DFT-r2SCAN predicts that PdSeO4 in C2/c (at 300 K) has a lattice contribution to the thermal conductivity of 5.0 W m-1 K-1, an isotopically pure lattice thermal conductivity of 5.0 W m-1 K-1, a lattice contribution to the thermal conductivity with 100 nm grains of 3.6 W m-1 K-1, a lattice heat diffusivity of 2.5 mm²/s, a constant-volume heat capacity of 1.97 MJ/(m³ K) and a specific-heat-weighted anharmonic phonon linewidth in percent of frequency of 2.9.

PET-OMat-S+D3(BJ) (machine-learned potential) gives In₅Al₃P₄Sb₄ in R3m (biaxial ε∥ = +0.8%, (0001) plane) a mean atomic volume of 28.2 Å^3/atom.

DFT-r2SCAN gives Ni2Si on Si(111), with segregated Au an areal energy density of the interface of 0.63 J m⁻².

DD-RSH-CAM predicts that H at an interstitial site in Ga₂TeSe₄ in I4/m has a charge-state transition level (+/0) referenced to the VBM of 1.48 eV, a charge-state transition level (+/0) under the CBM of 0.82 eV, a charge-state transition level (0/-) referenced to the VBM of 1.48 eV and a charge-state transition level (0/-) under the CBM of 0.82 eV.

DFT-r2SCAN gives LiMnAu2 in Fm-3m an E_f of -0.44 eV atom⁻¹.

DFT-r2SCAN predicts that Ca₂NiRhSn₂ in Pmc2₁ has a number of electrons in occupied 5p states per Sn atom of 3.3 and a centre of gravity of the occupied Sn 5p states with respect to the Fermi energy of -2.58 eV.

DFT-r2SCAN predicts that Cs₃Rb₃ZnF₈ in R3̄m has a hole mass parallel to the c-axis of 28 m0.

DFT-r2SCAN predicts that Ag₂GeS₃ in Cc has a Fröhlich coupling constant α for electrons of 0.393, a polaronic binding energy of a conduction electron of 11 meV, a polaronic electron mass of 0.18 m0, an αh of 0.879, a stabilisation energy of the hole polaron of 24 meV and an average ħω_LO of 27 meV.

DFT-r2SCAN gives Hf₄GeSi in I422 an unscreened free-carrier plasma energy ħω_p of 3.66 eV, a lowest bare plasma energy over all polarisations of 2.82 eV, a lowest bulk plasmon energy of 18.63 eV, a solar absorptance αs (opaque) of 48 %, a visible transmittance T_vis at a film thickness of 10 nm of 28 % and a hyperbolic window width of 0.00 eV.

DFT-PBEsol gives ScNbN2 in R-3m an E_f of -1.72 eV atom⁻¹.

r²SCAN+D4 predicts that W4S9 in R3m has a vacuum level difference across the freestanding monolayer of 0.73 eV.

r²SCAN+rVV10 gives Ba₂SbO₂SI in P2₁/m a Vzz(I) of -4.15 ×10²¹ V/m², an EFG asymmetry (I) of 0.87, an unsigned quadrupole coupling constant (QCC) of I of 69.0 MHz and an I NQR frequency ν_NQR (highest line) of 18.6 MHz.

r²SCAN+U gives InPuSnCl₆ in P4₂nm a Pu magnetic moment of 4.73 μ_B.

DFT-r2SCAN gives CaPtInSn in C2/m a CIELAB lightness L* of 77, a colour parameter a* of 1, a CIELAB b* of -3 and a metric chroma C*ab of 4.

DFT-r2SCAN gives magnesium metaphosphate in C2/c a bulk modulus of 87 GPa.

DFT-r2SCAN gives half-Heusler LiZnAs in F-43m (remark: signs depend on the cell's orientation) a r41 (electronic contribution) of 4.24 pm/V.

r²SCAN+rVV10 predicts that Rb2PoCl6 in Fm-3m has an energy separation between the two highest valence bands of 0.47 eV.

r²SCAN+U predicts that CoIrAsO₆ in P3̄1c (T/K = 600) has a κL along a of 5.4 W m-1 K-1, a lattice thermal conductivity along the b axis of 5.4 W m-1 K-1 and a c-axis lattice thermal conductivity of 3.2 W m-1 K-1.

r²SCAN+rVV10 predicts that a Na₄CoGa₃O₈(123̄2) slab in R3̄m (spin polarization neglected) has a surface energy per unit area of 1.44 J m⁻².

r²SCAN+rVV10 predicts that P63/mmc Ti3SiC2(0001) on P4/nmm SrHCl(001) has a shortest interfacial contact distance of 2.55 angstrom and an interfacial dipole shift of 2.13 eV.

DFT-r2SCAN predicts that Zn2SiO5 in Imm2 has a stiffness coefficient c11 of 140 GPa, a stiffness coefficient c12 of 99.8 GPa, a stiffness coefficient c13 of 64.4 GPa, a stiffness coefficient c22 of 198 GPa, a stiffness coefficient c23 of 64.3 GPa and a stiffness coefficient c33 of 132 GPa.

r²SCAN+rVV10 gives C2/m Ni₃Sn₄(100) on Fm3̄m Fe₃Si(100), fit 3 a work of separation of 2.91 J m⁻², a shortest interfacial contact distance of 2.39 angstrom and a contact potential of 0.137 eV.

DFT-r2SCAN predicts that Pd₂Au₂Zn₅ in P1̄ has a number of electrons in occupied 4d states per Pd atom of 9.6, a centre of gravity of the occupied Pd 4d states with respect to the Fermi energy of -3.21 eV, a number of electrons in occupied 5d states per Au atom of 9.8, a centre of gravity of the occupied Au 5d states with respect to the Fermi energy of -5.11 eV, a number of electrons in occupied 3d states per Zn atom of 10 and a centre of gravity of the occupied Zn 3d states with respect to the Fermi energy of -7.72 eV.

DFT-r2SCAN predicts that CaIr4P3 in P4/mmm has a stiffness coefficient c11 of 352 GPa, a stiffness coefficient c12 of 190 GPa, a stiffness coefficient c13 of 83.7 GPa, a stiffness coefficient c33 of 247 GPa, a stiffness coefficient c44 of 70.9 GPa and a stiffness coefficient c66 of 185 GPa.

SevenNet-l3i5 (machine-learned potential) predicts that MnFe₃Al₂ in P3̄m1 has a bulk modulus of 174 GPa.

DFT-r2SCAN gives CeIr3 in R-3m a product of resistivity and electron mean free path along the least favourable axis of 24.1 ×10⁻¹⁶ Ω m² and a charge-current spin polarization Pj of -12 %.

DFT-r2SCAN predicts that Ni₅P₂ in Ibam has a hyperbolic window width of 0.00 eV and a ⟨ε2^inter⟩ (800–2500 nm) of 37.

rMGGAC predicts that Co₂Al₂Ge in P3̄m1 has a calculated bandgap of 0.00 eV.

DFT-r2SCAN gives Nb2V3Ge in R-3m a product of resistivity and electron mean free path along the least favourable axis of 11.6 ×10⁻¹⁶ Ω m².

r²SCAN+rVV10 with HSE06 band edges predicts that F on Te's site in CdZn4Te4Se in Imm2 (site 4d at 0 0.3 0.28, in the growth that favours it most) has a midgap formation energy of 1.68 eV.

r²SCAN+D3(BJ) predicts that MgCu₂SiS₄ in I4̄2m has a lowest optical-branch frequency at the BZ center (negative for an imaginary mode) of 87.92 cm⁻¹, a ⟨ε∞⟩ of 6.081, a direction-averaged n(0) of 2.466 and a birefringence (ne − no) of 0.085.

r²SCAN+rVV10 gives CsSnBrF₂ in Cm a density of states effective mass for electrons of 0.72 m0, an effective DOS Nc (T = 300 K) of 1.5e+19 cm^-3, an energy of the next conduction band above the lowest one of 1.66 eV, an effective hole mass of 4.8 m0, a mh* (DOS) of 11 m0 and a NV (300 K) of 9.4e+20 cm^-3.